TlRh$_{2}$Nb$_{2}$Sb [I$\bar{4}$2d]
functional: HSE06 hybrid DFT
volume of the conventional unit cell: 465.8 Å³
number of atoms in the cell: 24

Ni$_{3}$ZrSr$_{2}$Sb$_{4}$ [P$\bar{4}$m2]
functional: HISS
volume of the conventional unit cell (Z = 1): 221.9 Å³
volume per atom: 22.19 Å³

AlInSi$_{2}$S$_{6}$ [I4/mcm]
functional: r2SCAN meta-GGA
volume of the conventional unit cell (40 atoms): 1068 Å³

ZnLiCsS$_{2}$ [I$\bar{4}$m2]
functional: SCAN+rVV10
volume of the conventional unit cell: 225.9 Å³
number of formula units Z: 2